Calculated properties

| Formula | Space group | Theory | Result |
|---|---|---|---|
| Bi3 La4 Sb1 | P2/c, #13 | r2SCAN+rVV10 | energy above hull 1 meV/atom; cohesive energy 4.78 eV/atom; states at Fermi level 0.07 per eV per atom; unenhanced Sommerfeld coefficient 1.36 mJ/(mol K²); density 7.53 g/cm³; formation energy with spin-orbit coupling -1.355 eV/atom |
| Ca2Ag3Zn4In | P-4m2 | DFT (r2SCAN) | energy above hull 74 meV/atom; cohesive energy 2.33 eV/atom; states at Fermi level 0.48 per eV per atom; unenhanced Sommerfeld coefficient 11.2 mJ/(mol K²); density 6.26 g/cm³ |